DFT results

CuPt-ordered InGaSb₂ [R3m] by PBE+D3(BJ) → cell volume (hexagonal axes) 388.2 Å³, number of formula units Z 3, volume per atom 32.35 Å³
TaWC [P3m1] by DFT-r2SCAN → volume of the conventional unit cell (Z = 1) 39.27 Å³
SnGeSe₂ [Pmn2₁] by DFT (LDA) → unit cell volume 192.2 Å³, number of atoms in the cell 8
TiPtSi [Pnma] by PET-OMat-S+D3(BJ) (machine-learned potential) → unit cell volume 173.0 Å³, number of formula units Z 4
Nb₃As [I-4] by DFT-r2SCAN → unit cell volume 556.2 Å³, number of atoms in the cell 32, volume per atom 17.38 Å³
In₂GaAlAs₄ [R3m] by r²SCAN+rVV10 → volume of the conventional unit cell (hexagonal axes) 607.0 Å³, number of formula units Z 3, volume per atom 25.29 Å³
NbCoCu [Imma] by PET-OMat-S (machine-learned potential) → conventional cell volume 159.6 Å³, number of formula units Z 4
K₂GeClBr₃ [Immm] by DFT-HSE06 → volume of the unit cell 477.4 Å³, number of formula units Z 2, volume per atom 34.10 Å³
InVO₄ [P-1] by DFT-r2SCAN → unit cell volume (12 atoms) 136.1 Å³
CrSiTe3 [R-3] by r²SCAN+rVV10 → unit cell volume (hexagonal axes, 30 atoms) 841.5 Å³
HfMoN₂ [P-6m2] by PET-MAD-S 1.6 (machine-learned potential) → conventional cell volume 50.32 Å³, number of formula units Z 1, volume per atom 12.58 Å³
LiBa₂CuH₆ [P4/mmm] by DFT-HSE06 → conventional cell volume 124.4 Å³, number of formula units Z 1
B2 TiCo [Pm-3m] by DFT-PBEsol → conventional cell volume 25.42 Å³, number of atoms in the cell 2
BaSrPBr [R3m] by DFT-r2SCAN → conventional cell volume (hexagonal axes) 416.6 Å³, number of formula units Z 3
ZrCuSi₂ [P4/nmm] by PET-MAD-S 1.6 (machine-learned potential) → conventional cell volume 123.9 Å³, number of formula units Z 2
α-Bi₂Se₃ by HSE06+D3 → volume of the conventional unit cell (hexagonal axes, Z = 3) 446.6 Å³